First-principles data

According to r2SCAN with HSE06 band edges, a vanadium atom occupying a La lattice site in tetragonal La4Si2O7S3 (I41/amd) (Wyckoff position 16h (0, 0.01, 0.34)) (remark: further charges may be stable) has an unpaired-spin count for q = +1 of 1, an unpaired-spin count for q = 0 of 2, an unpaired-spin count for q = -1 of 3 and an unpaired-spin count for q = -3 of 5.

At the r2SCAN with HSE06 band edges level, a Mn atom occupying a Zn lattice site (Mn_Zn) in stannite-type InZn2CuS4 shows an unpaired-spin count for q = 0 of 5.